- cubic caesium lead chloride (Pm-3m), after r2SCAN+rVV10 structural relaxation: G0W0@PBE calculated least direct gap 3.51 eV
- tetragonal Sn2ZnPdCa (I-4m2): DFT (r2SCAN) nearest neighbours (Pd–Sn) 2.67 Å, nearest neighbours (Zn–Sn) 2.67 Å, nearest neighbours (Ca–Sn) 3.44 Å
- LaTaNbGe2 (I-4m2): DFT (r2SCAN) field gradient Vzz (Ge) 9.13 ×10²¹ V/m², field gradient's asymmetry (Ge) 0.04, quadrupole coupling size (Ge) 43.3 MHz, highest NQR line (Ge) 7.21 MHz
- monoclinic Ta2AlLuO8 (P2): DFT (r2SCAN) elastic Debye temperature 433.9 K
- monoclinic yttrium manganate (P21/m): r2SCAN+U shifted to the HSE06 gap refractive index at 589 nm (at 14° from c) 1.93, refractive index at 589 nm (at 28° from a) 2.14, refractive index at 589 nm (along b) 2.30; vs measured: YMnO3 (hexagonal, P63cm): refractive index 4 (far infrared, 15 to 50 cm-1, far-infrared transmission)
- Co2VIn (P4/mmm): DFT (r2SCAN) colour CIELAB (L*) 79, colour CIELAB (a*) 0.00, colour CIELAB (b*) -5, colour CIELAB (C*) 5
- cubic BiLa8S7 (Fm-3m): DFT (r2SCAN) formation energy -2.25 eV per atom
- monoclinic Au4Cu2Pd5 (C2/m): DFT (r2SCAN) mean Bader basin volume (Pd) 15.2 Å³, mean Bader basin volume (Cu) 11.4 Å³, mean Bader basin volume (Au) 17.3 Å³